DFT results

According to r²SCAN+U, CrPdF$_{6}$ (No. 148) has a single-crystal elastic constant C15 of 6.8 GPa. At the r²SCAN level, ZnIrSc$_{2}$ (No. 225) shows a single-crystal elastic constant C11 of 175 GPa, a single-crystal elastic constant C12 of 104 GPa and a single-crystal elastic constant C44 of 63.4 GPa. According to r²SCAN, SrGa3Ge (I4mm) has a single-crystal elastic constant C11 of 72.1 GPa, a single-crystal elastic constant C12 of 63.8 GPa, a single-crystal elastic constant C13 of 34.4 GPa, a single-crystal elastic constant C33 of 105 GPa, a single-crystal elastic constant C44 of 42.6 GPa and a single-crystal elastic constant C66 of 25.8 GPa. At the r²SCAN+U level, PtMnF$_{6}$ (No. 148) shows a single-crystal elastic constant C15 of -3.5 GPa. According to r²SCAN, CuBa$_{2}$F$_{7}$ (No. 15) has a single-crystal elastic constant C46 of 0.3 GPa. At the r²SCAN level, Rb3NaPbO4 (P21/c) shows a single-crystal elastic constant C11 of 54.4 GPa, a single-crystal elastic constant C12 of 22.6 GPa, a single-crystal elastic constant C13 of 23.9 GPa, a single-crystal elastic constant C22 of 48.9 GPa, a single-crystal elastic constant C23 of 23.1 GPa and a single-crystal elastic constant C33 of 65.9 GPa. According to r²SCAN+rVV10, FeTaTe3 (P21/m) has a single-crystal elastic constant C11 of 37.4 GPa, a single-crystal elastic constant C12 of 10.5 GPa, a single-crystal elastic constant C13 of 16.6 GPa, a single-crystal elastic constant C22 of 85.0 GPa, a single-crystal elastic constant C23 of 16.9 GPa and a single-crystal elastic constant C33 of 87.8 GPa. According to r²SCAN+U, SnNiAg$_{2}$F$_{8}$ (No. 10) has a single-crystal elastic constant C44 of 10.2 GPa, a single-crystal elastic constant C55 of 32.5 GPa, a single-crystal elastic constant C66 of 7.2 GPa, a single-crystal elastic constant C15 of 9.7 GPa, a single-crystal elastic constant C25 of 5.7 GPa and a single-crystal elastic constant C35 of 8.9 GPa. At the r²SCAN+rVV10 level, La3AsPO (P21/m) shows a single-crystal elastic constant C44 of 25.7 GPa, a single-crystal elastic constant C55 of 31.2 GPa, a single-crystal elastic constant C66 of 58.6 GPa, a single-crystal elastic constant C15 of -0.4 GPa, a single-crystal elastic constant C25 of -4.0 GPa and a single-crystal elastic constant C35 of -2.6 GPa. At the r²SCAN+rVV10 level, C$_{7}$H$_{12}$O$_{2}$ (No. 4) shows a single-crystal elastic constant C46 of -0.1 GPa. According to r²SCAN, AuPd$_{5}$Te (No. 123) has a single-crystal elastic constant C11 of 179 GPa, a single-crystal elastic constant C12 of 128 GPa, a single-crystal elastic constant C13 of 135 GPa, a single-crystal elastic constant C33 of 184 GPa, a single-crystal elastic constant C44 of 57.3 GPa and a single-crystal elastic constant C66 of 51.2 GPa. According to r²SCAN, Ti6P2O (C2/m) has a single-crystal elastic constant C44 of 112 GPa, a single-crystal elastic constant C55 of 104 GPa, a single-crystal elastic constant C66 of 113 GPa, a single-crystal elastic constant C15 of -1.1 GPa, a single-crystal elastic constant C25 of 4.2 GPa and a single-crystal elastic constant C35 of -11.2 GPa. According to r²SCAN, Nb3Mo5 (Im-3m) has a single-crystal elastic constant C11 of 431 GPa, a single-crystal elastic constant C12 of 142 GPa and a single-crystal elastic constant C44 of 73.6 GPa. According to r²SCAN+rVV10, InZr2S4 (P2/m) has a single-crystal elastic constant C44 of 5.6 GPa, a single-crystal elastic constant C55 of 12.5 GPa, a single-crystal elastic constant C66 of 40.6 GPa, a single-crystal elastic constant C15 of 2.0 GPa, a single-crystal elastic constant C25 of -2.4 GPa and a single-crystal elastic constant C35 of 3.4 GPa. According to r²SCAN, Zn$_{16}$AgLa$_{2}$ (No. 160) has a single-crystal elastic constant C11 of 157 GPa, a single-crystal elastic constant C12 of 62.9 GPa, a single-crystal elastic constant C13 of 46.3 GPa, a single-crystal elastic constant C33 of 162 GPa, a single-crystal elastic constant C44 of 49.0 GPa and a single-crystal elastic constant C14 of -2.8 GPa. At the r²SCAN+rVV10 level, Ag$_{2}$BaSiSe$_{3}$S (No. 1) shows a single-crystal elastic constant C24 of -4.5 GPa, a single-crystal elastic constant C25 of 5.2 GPa, a single-crystal elastic constant C26 of -7.9 GPa, a single-crystal elastic constant C34 of -6.2 GPa, a single-crystal elastic constant C35 of 8.9 GPa and a single-crystal elastic constant C36 of -2.7 GPa. At the PBEsol+U level, PtFe$_{2}$Ba$_{3}$O$_{9}$ (No. 186) shows a single-crystal elastic constant C11 of 219 GPa, a single-crystal elastic constant C12 of 84.2 GPa, a single-crystal elastic constant C13 of 74.1 GPa, a single-crystal elastic constant C33 of 234 GPa and a single-crystal elastic constant C44 of 41.1 GPa. According to r²SCAN, FeLaAs$_{2}$ (No. 51) has a single-crystal elastic constant C44 of 39.1 GPa, a single-crystal elastic constant C55 of 52.7 GPa and a single-crystal elastic constant C66 of 43.6 GPa. According to r²SCAN+rVV10, SnCrSe$_{3}$ (No. 148) has a single-crystal elastic constant C15 of -5.6 GPa. At the r²SCAN level, NaCl-type neodymium monosulfide shows a single-crystal elastic constant C11 of 228 GPa, a single-crystal elastic constant C12 of 25.3 GPa and a single-crystal elastic constant C44 of 20.3 GPa. At the r²SCAN level, Mg6Pt5Cu (P2/m) shows a single-crystal elastic constant C46 of 14.6 GPa. According to r²SCAN+rVV10, BiLa$_{4}$Sb$_{2}$Se (No. 10) has a single-crystal elastic constant C11 of 103 GPa, a single-crystal elastic constant C12 of 31.4 GPa, a single-crystal elastic constant C13 of 45.6 GPa, a single-crystal elastic constant C22 of 103 GPa, a single-crystal elastic constant C23 of 45.6 GPa and a single-crystal elastic constant C33 of 87.7 GPa. According to r²SCAN, calcium pyrotantalate (No. 63) has a single-crystal elastic constant C44 of 40.7 GPa, a single-crystal elastic constant C55 of 88.1 GPa and a single-crystal elastic constant C66 of 73.2 GPa. At the r²SCAN level, Ti4CN2 (Cmcm) shows a single-crystal elastic constant C44 of 131 GPa, a single-crystal elastic constant C55 of 138 GPa and a single-crystal elastic constant C66 of 192 GPa.